Computed values

formula  symmetry  functional  result
Mn₃Al  No. 139  r²SCAN  convex hull distance ΔE_hull 0.0 meV per atom; cohesive energy (E_coh) 3.51 eV per atom; DOS at the Fermi level 0.54 per eV per atom; Sommerfeld parameter γ from the bare DOS at E_F 5.12 mJ/(mol K²); density ρ 5.94 g/cm³
Sr₂AgAu₃As₄  No. 115  r²SCAN  convex hull distance ΔE_hull 92 meV per atom; cohesive energy (E_coh) 3.38 eV per atom; DOS at the Fermi level 0.36 per eV per atom; Sommerfeld parameter γ from the bare DOS at E_F 8.5 mJ/(mol K²); density ρ 8.78 g/cm³; formation enthalpy with spin-orbit coupling -0.569 eV per atom
Ca₃Pd₇Au₂  No. 166  r²SCAN  convex hull distance ΔE_hull 0.0 meV per atom; cohesive energy (E_coh) 4.10 eV per atom; DOS at the Fermi level 0.46 per eV per atom; Sommerfeld parameter γ from the bare DOS at E_F 13.0 mJ/(mol K²); density ρ 9.26 g/cm³; formation enthalpy with spin-orbit coupling -0.620 eV per atom
Gd2Ir3Al9  Cmcm  r²SCAN  convex hull distance ΔE_hull 0.0 meV per atom; cohesive energy (E_coh) 5.33 eV per atom; DOS at the Fermi level 0.31 per eV per atom; Sommerfeld parameter γ from the bare DOS at E_F 10.1 mJ/(mol K²); density ρ 8.07 g/cm³; formation enthalpy with spin-orbit coupling -0.918 eV per atom
PbFePa₂O₈  No. 82  r²SCAN  convex hull distance ΔE_hull 104 meV per atom; cohesive energy (E_coh) 6.32 eV per atom; DOS at the Fermi level 0.26 per eV per atom; Sommerfeld parameter γ from the bare DOS at E_F 7.2 mJ/(mol K²); density ρ 9.09 g/cm³; formation enthalpy with spin-orbit coupling -2.732 eV per atom
YMgPtZn  No. 216  r²SCAN  convex hull distance ΔE_hull 103 meV per atom; cohesive energy (E_coh) 3.96 eV per atom; DOS at the Fermi level 0.50 per eV per atom; Sommerfeld parameter γ from the bare DOS at E_F 4.68 mJ/(mol K²); density ρ 8.13 g/cm³; formation enthalpy with spin-orbit coupling -0.703 eV per atom
Ba2Cu3InGe4  P-4m2  r²SCAN  convex hull distance ΔE_hull 58 meV per atom; cohesive energy (E_coh) 3.71 eV per atom; DOS at the Fermi level 0.34 per eV per atom; Sommerfeld parameter γ from the bare DOS at E_F 8.1 mJ/(mol K²); density ρ 6.81 g/cm³
Sc5CoPt4  P4/mmm  r²SCAN  convex hull distance ΔE_hull 18 meV per atom; cohesive energy (E_coh) 5.87 eV per atom; DOS at the Fermi level 0.53 per eV per atom; Sommerfeld parameter γ from the bare DOS at E_F 12.6 mJ/(mol K²); density ρ 10.19 g/cm³; formation enthalpy with spin-orbit coupling -1.097 eV per atom